Calculated properties

Calculations on C40 Sn2Hf with PBEsol + spin-orbit coupling yield a phonon cutoff energy of 24 meV.
Calculations on hexagonal GaZnCu6 [P-6m2, no. 187] with r²SCAN yield a phonon cutoff energy of 31 meV.
Calculations on hexagonal BiCa [P6_3/mmc, no. 194] with r²SCAN yield a phonon cutoff energy of 22 meV.
With r²SCAN, we obtain for tetragonal Ir5Sc2P2 [P4/mmm, no. 123] a phonon cutoff energy of 62 meV.
With r²SCAN, we obtain for TiPdPtAu [I-4m2] a phonon cutoff energy of 30 meV.
With PBEsol + spin-orbit coupling, we obtain for Zr2SnC MAX phase [P63/mmc] a phonon cutoff energy of 72 meV.
With r²SCAN, we obtain for cubic Cd3Y [Fm-3m, no. 225] a phonon cutoff energy of 22 meV.